strontium cobalt antimonide SrCo2Sb2 (I4/mmm, no. 139), (101) surface, 12.0 Å thick | DFT-r2SCAN | density of states within about 0.2 eV of the Fermi level: 0.484 states/eV per atom | spin polarisation near the Fermi level: -0.33 % | largest spin moment on one atom: 1.801 μB
Zr-Ag-Zn compound Zr4AgZn (P4/mmm, no. 123), (110) surface, 6.9 Å thick | DFT-HSE06 | density of states within about 0.2 eV of the Fermi level: 0.845 states/eV per atom
Y3PSb2 (I4/mmm) | r²SCAN+rVV10+SOC | density of states within about 0.2 eV of the Fermi level: 0.098 states/eV per atom
Cu-In compound CuIn4 (Pm-3m, no. 221) | rev-vdW-DF2 (remark: doubtful) | density of states within about 0.2 eV of the Fermi level: 0.376 states/eV per atom